TiFe3Al2 in P4/mmm by mBEEF (remark: another spin order may be lower) → net magnetic moment 1.47 μB/formula unit